La28FePd11 [Cm]; DFT-r2SCAN; unit cell volume (Z = 2): 2460 Å³